r²SCAN run on columbite CaNb2O6, at 600 K finished: lattice thermal conductivity κ_L = 2.4 W m⁻¹ K⁻¹, isotopically pure κ_ph = 2.4 W m⁻¹ K⁻¹, phonon thermal conductivity κ_ph in grains of size 100 nm = 2.1 W m⁻¹ K⁻¹, lattice contribution to the thermal diffusivity = 0.78 mm²/s, isochoric volumetric heat capacity = 3.03 MJ/(m³ K), anharmonic linewidth/frequency (heat-capacity-weighted, %) = 4.4
r²SCAN run on SmVO4 (I41/amd), at 300 K finished: lattice thermal conductivity κ_L = 8.9 W m⁻¹ K⁻¹, isotopically pure κ_ph = 9.0 W m⁻¹ K⁻¹, phonon thermal conductivity κ_ph in grains of size 100 nm = 5.9 W m⁻¹ K⁻¹, lattice contribution to the thermal diffusivity = 4.1 mm²/s, isochoric volumetric heat capacity = 2.20 MJ/(m³ K), anharmonic linewidth/frequency (heat-capacity-weighted, %) = 2.0